Simulation summary

Task: estimate the r²SCAN result for BiCd2GaO6 in No. 146.
Answer: unit-cell volume (hexagonal axes, 30 atoms) 366.6 Å³